Simulation summary

r2SCANh run on Lu11AgTa4O28 (space group No. 1) finished: computed VBM–CBM gap = 1.88 eV
HSE06 run on Ge3C (space group No. 156), biaxially strained by -2.4% in the (10-10) plane, cell otherwise fixed finished: computed VBM–CBM gap = 0.00 eV
HISS run on PtAgCuAl (space group No. 131) finished: computed VBM–CBM gap = 0.00 eV
HSE06 run on Li2MnO2F (space group P-1) finished: computed VBM–CBM gap = 3.46 eV